| Compound | Symmetry | Functional | Vibrational contribution to the free energy at 50 K [meV per atom] | Vibrational contribution to the free energy at 100 K [meV per atom] | Vibrational contribution to the free energy at 200 K [meV per atom] | Vibrational contribution to the free energy at 298 K [meV per atom] | Vibrational contribution to the free energy at 600 K [meV per atom] | Vibrational contribution to the free energy at 1000 K [meV per atom] |
|---|---|---|---|---|---|---|---|---|
| tetragonal silver sulfate | I-42m | DFT (r2SCAN) | 71 | 66 | 48 | 23 | -90 | -294 |